## SbAlN2 (#166)
PBEsol results
bulk modulus: 180 GPa